First-principles data

r2SCAN run on CrRh2O6 (space group P42/mnm) finished: mean spins within spheres (Cr) = 1.76 μB
r2SCAN run on Yb2CoH5 (space group I4mm) finished: mean spins within spheres (Co) = 0.32 μB